Computed values

ZnMgTe$_{2}$ in P3m1 | LAK | unit cell volume: 130.0 Å³ | number of atoms in the cell: 4
GaI (gallium monoiodide) in Cmcm | r2SCAN+rVV10 | unit cell volume: 253.4 Å³ | number of atoms in the cell: 8
Ti2Nb3VN6 in P3m1 | DFT (PBEsol) | unit cell volume: 117.1 Å³ | number of atoms in the cell: 12 | volume per atom: 9.760 Å³
Rh3ZnGa2 in P4/mmm | r2SCAN meta-GGA | unit cell volume (Z = 1): 80.58 Å³ | volume per atom: 13.43 Å³
Al$_{2}$Zr$_{3}$N in P4$_{1}$32 | r2SCAN meta-GGA | unit cell volume (Z = 4): 402.7 Å³
HfAg$_{2}$BaSe$_{4}$ in I222 | r2SCAN-L | unit cell volume (16 atoms): 455.1 Å³
KHI$_{2}$ in P6$_{3}$/mmc | PET-OMat-S+D3(BJ) (machine-learned potential) | unit cell volume (Z = 2): 355.9 Å³
Mn2VCr3W2O16 in Imm2 | r2SCAN meta-GGA (remark: not the ground state) | unit cell volume: 494.8 Å³ | number of formula units Z: 2